Formula	Symmetry	Functional	Compression modulus [GPa]
triclinic NaWS3	No. 2	r2SCAN+rVV10	28
tetragonal AlTiSbO6	No. 102	r2SCAN+U	227